DFT results

When the P-Sc pair ($\mathrm{P_{N}}$–$\mathrm{Sc_{Ga}}$) in gallium nitride is calculated with HSE (remark: P_N–Sc_Ga(+6) can rearrange into a lower defect; P_N–Sc_Ga(+6) may not be converged), the transition level above valence band (+6/+1) is 0.08 eV and the transition level below conduction band (+6/+1) is 3.12 eV.